Simulation summary

r2SCAN run on Au4Cu6Pd2Y (Immm) finished: volume of the unit cell (26 atoms) = 391.8 Å³, volume per atom = 15.07 Å³
HSE06 run on ordered Pb2CdSe2.5Te0.5 (P-3m1) finished: conventional cell volume = 335.7 Å³, number of atoms in the cell = 12
PET-OMat-S (machine-learned potential) run on GaIn2AsSb2 (Cm) finished: conventional cell volume = 302.9 Å³, number of formula units Z = 2
PBE run on Cd4SeS3 (P-43m) finished: unit cell volume = 217.0 Å³, number of formula units Z = 1